At the PET-MAD-S 1.6+D3(BJ) (machine-learned potential) level, Sn2HfS5Se (Cm) shows a volume of the unit cell (Z = 2) of 420.2 Å³. At the PBEsol level, CdAu2SiS3Te (Cm) shows a conventional cell volume (Z = 2) of 364.4 Å³. At the r2SCAN level, Ti9C4O2 (P-3c1) shows a unit cell volume (30 atoms) of 349.2 Å³. According to r²SCAN+U, CoIBr (I212121) has a volume of the unit cell of 422.6 Å³, a number of formula units Z of 4 and a volume per atom of 35.22 Å³. According to r2SCAN, AgHgVO4 (C2) has a volume of the unit cell of 397.3 Å³ and a number of formula units Z of 4. At the LDA level, the Pt-Ag compound PtAg (P4/mmm) shows a conventional cell volume (2 atoms) of 30.74 Å³. At the vdW-DF-cx level, pilsenite (Bi4Te3) shows a unit-cell volume (hexagonal axes) of 708.3 Å³ and a number of atoms in the cell of 21. At the BEEF-vdW level, the Sc-Cu-Ga compound Sc2CuGa8 (P4/mmm) shows a conventional cell volume (Z = 1) of 195.1 Å³.